Computed values

Calculations on Cu2AgZn2 (space group P4/mbm) with r²SCAN yield a field gradient Vzz (Cu) of -1.72 ×10²¹ V/m², a field gradient's asymmetry (Cu) of 0.63, a quadrupole coupling size (Cu) of 9.17 MHz, a highest NQR line (Cu) of 4.88 MHz, a field gradient Vzz (Ag) of 2.64 ×10²¹ V/m² and a field gradient's asymmetry (Ag) of 0.00.
Calculations on K2Cd(SeO3)2 (space group R-3m) with r²SCAN yield a field gradient Vzz (Se) of -33.5 ×10²¹ V/m², a field gradient's asymmetry (Se) of 0.00, a field gradient Vzz (O) of 13.2 ×10²¹ V/m², a field gradient's asymmetry (O) of 0.14, a quadrupole coupling size (O) of 8.18 MHz and a highest NQR line (O) of 2.44 MHz.
With r²SCAN, we obtain for Mg2Al3 (space group R-3m) a field gradient Vzz (Mg) of 0.24 ×10²¹ V/m², a field gradient's asymmetry (Mg) of 0.00, a quadrupole coupling size (Mg) of 1.18 MHz and a highest NQR line (Mg) of 0.353 MHz.
With r²SCAN+rVV10, we obtain for C$_{3}$H$_{5}$F$_{6}$FeN$_{4}$O$_{3}$P (space group P$\bar{1}$, No. 2) a field gradient Vzz (Fe) of -0.74 ×10²¹ V/m² and a field gradient's asymmetry (Fe) of 0.90.
With r²SCAN, we obtain for YNiRuGa2 (space group I-4m2) a field gradient Vzz (Y) of -6.78 ×10²¹ V/m², a field gradient's asymmetry (Y) of 0.00, a field gradient Vzz (Ni) of 0.50 ×10²¹ V/m², a field gradient's asymmetry (Ni) of 0.00, a quadrupole coupling size (Ni) of 1.95 MHz and a highest NQR line (Ni) of 0.976 MHz.
With r²SCAN, we obtain for Ti$_{8}$NiSn$_{2}$ (space group Cm, No. 8) a field gradient Vzz (Ni) of 8.65 ×10²¹ V/m², a field gradient's asymmetry (Ni) of 0.29, a quadrupole coupling size (Ni) of 33.9 MHz and a highest NQR line (Ni) of 17.2 MHz.
With r²SCAN+rVV10, we obtain for Rb2Tl2CdBr6 (space group C2/m) a field gradient Vzz (Rb) of 2.47 ×10²¹ V/m², a field gradient's asymmetry (Rb) of 0.91, a quadrupole coupling size (Rb) of 7.98 MHz, a highest NQR line (Rb) of 4.51 MHz, a field gradient Vzz (Tl) of 4.73 ×10²¹ V/m² and a field gradient's asymmetry (Tl) of 0.48.
With r²SCAN, we obtain for NdP$_{3}$O$_{9}$·3H$_{2}$O (space group P$\bar{6}$, No. 174) a field gradient Vzz (H) of 4.06 ×10²¹ V/m², a field gradient's asymmetry (H) of 0.13, a quadrupole coupling size (H) of 0.280 MHz, a highest NQR line (H) of 0.219 MHz, a field gradient Vzz (P) of -8.02 ×10²¹ V/m² and a field gradient's asymmetry (P) of 0.81.
With r²SCAN+rVV10, we obtain for Tl$_{2}$SnTeSe (space group P2$_{1}$/m, No. 11) a field gradient Vzz (Sn) of -9.62 ×10²¹ V/m², a field gradient's asymmetry (Sn) of 0.13, a field gradient Vzz (Te) of -20.7 ×10²¹ V/m², a field gradient's asymmetry (Te) of 0.28, a field gradient Vzz (Se) of 13.9 ×10²¹ V/m² and a field gradient's asymmetry (Se) of 0.17.
Calculations on NiGeAsO$_{6}$ (space group P$\bar{3}$1c, No. 163) with r²SCAN+U yield a field gradient Vzz (Ni) of 1.10 ×10²¹ V/m², a field gradient's asymmetry (Ni) of 0.00, a quadrupole coupling size (Ni) of 4.31 MHz, a highest NQR line (Ni) of 2.16 MHz, a field gradient Vzz (Ge) of 2.93 ×10²¹ V/m² and a field gradient's asymmetry (Ge) of 0.00.
With r²SCAN+U+rVV10, we obtain for CsCuMnBr$_{6}$ (space group P1, No. 1) a field gradient Vzz (Cs) of 4.02 ×10²¹ V/m², a field gradient's asymmetry (Cs) of 0.50, a quadrupole coupling size (Cs) of 0.333 MHz, a highest NQR line (Cs) of 0.070 MHz, a field gradient Vzz (Cu) of -11.3 ×10²¹ V/m² and a field gradient's asymmetry (Cu) of 0.39.
Calculations on Ni$_{6}$Ge$_{2}$H (space group Fm$\bar{3}$m, No. 225) with r²SCAN yield a field gradient Vzz (Ni) of -3.31 ×10²¹ V/m², a field gradient's asymmetry (Ni) of 0.00, a quadrupole coupling size (Ni) of 13.0 MHz, a highest NQR line (Ni) of 6.49 MHz, a field gradient Vzz (Ge) of 0.00 ×10²¹ V/m² and a field gradient Vzz (H) of 0.00 ×10²¹ V/m².
With r²SCAN, we obtain for MgTi4SnC2 (space group P-6m2) a field gradient Vzz (Mg) of -2.01 ×10²¹ V/m², a field gradient's asymmetry (Mg) of 0.00, a quadrupole coupling size (Mg) of 9.68 MHz, a highest NQR line (Mg) of 2.90 MHz, a field gradient Vzz (Sn) of -30.3 ×10²¹ V/m² and a field gradient's asymmetry (Sn) of 0.00.
With r²SCAN, we obtain for KUSiO$_{5}$(OH) (space group P2$_{1}$, No. 4) a field gradient Vzz (K) of 0.75 ×10²¹ V/m², a field gradient's asymmetry (K) of 0.04, a quadrupole coupling size (K) of 1.10 MHz, a highest NQR line (K) of 0.549 MHz, a field gradient Vzz (U) of 90.4 ×10²¹ V/m² and a field gradient's asymmetry (U) of 0.08.
With r²SCAN+rVV10, we obtain for NaTl$_{2}$SbS$_{4}$ (space group Pmn2$_{1}$, No. 31) a field gradient Vzz (Sb) of 4.25 ×10²¹ V/m², a field gradient's asymmetry (Sb) of 0.36, a quadrupole coupling size (Sb) of 55.8 MHz and a highest NQR line (Sb) of 16.3 MHz.
With r²SCAN, we obtain for ScMn$_{2}$Al$_{10}$ (space group Cmcm, No. 63) a field gradient Vzz (Sc) of -0.33 ×10²¹ V/m², a field gradient's asymmetry (Sc) of 0.91, a quadrupole coupling size (Sc) of 1.76 MHz, a highest NQR line (Sc) of 0.343 MHz, a field gradient Vzz (Mn) of 1.19 ×10²¹ V/m² and a field gradient's asymmetry (Mn) of 0.93.
Calculations on Tl$_{3}$CrBr$_{6}$ (space group P2$_{1}$/c, No. 14) with r²SCAN+U+rVV10 yield a field gradient Vzz (Cr) of -0.22 ×10²¹ V/m², a field gradient's asymmetry (Cr) of 0.44, a quadrupole coupling size (Cr) of 0.805 MHz and a highest NQR line (Cr) of 0.415 MHz.
With r²SCAN, we obtain for Mg$_{2}$NCl (space group R$\bar{3}$m, No. 166) a field gradient Vzz (Mg) of 2.00 ×10²¹ V/m², a field gradient's asymmetry (Mg) of 0.00, a quadrupole coupling size (Mg) of 9.63 MHz, a highest NQR line (Mg) of 2.89 MHz, a field gradient Vzz (N) of 0.96 ×10²¹ V/m² and a field gradient's asymmetry (N) of 0.00.
With r²SCAN, we obtain for FeRuRh$_{2}$Ir$_{4}$ (space group P4/mmm, No. 123) a field gradient Vzz (Fe) of -0.24 ×10²¹ V/m².
With r²SCAN, we obtain for Ce2NbReN6 (space group P21/c) a field gradient Vzz (Nb) of -2.91 ×10²¹ V/m², a field gradient's asymmetry (Nb) of 0.30, a quadrupole coupling size (Nb) of 22.5 MHz, a highest NQR line (Nb) of 3.72 MHz, a field gradient Vzz (Re) of -7.96 ×10²¹ V/m² and a field gradient's asymmetry (Re) of 0.15.
Calculations on Hf3Pd2ZnAl3 (space group P-62m) with r²SCAN yield a field gradient Vzz (Hf) of -14.7 ×10²¹ V/m², a field gradient's asymmetry (Hf) of 0.88, a quadrupole coupling size (Hf) of 1201 MHz, a highest NQR line (Hf) of 236 MHz, a field gradient Vzz (Pd) of 3.65 ×10²¹ V/m² and a field gradient's asymmetry (Pd) of 0.00.
With r²SCAN, we obtain for Rb$_{2}$PbAs$_{2}$O$_{7}$ (space group C2/c, No. 15) a field gradient Vzz (As) of 14.6 ×10²¹ V/m², a field gradient's asymmetry (As) of 0.14, a quadrupole coupling size (As) of 109 MHz and a highest NQR line (As) of 54.9 MHz.
With r²SCAN, we obtain for Y$_{3}$Pd$_{7}$Ge$_{2}$ (space group I4/mmm, No. 139) a field gradient Vzz (Ge) of -2.44 ×10²¹ V/m², a field gradient's asymmetry (Ge) of 0.00, a quadrupole coupling size (Ge) of 11.6 MHz and a highest NQR line (Ge) of 1.93 MHz.
Calculations on BaNp2S4 (space group Cmcm) with r²SCAN+rVV10 yield a field gradient Vzz (Ba) of 7.46 ×10²¹ V/m², a field gradient's asymmetry (Ba) of 0.00, a quadrupole coupling size (Ba) of 42.6 MHz and a highest NQR line (Ba) of 21.3 MHz.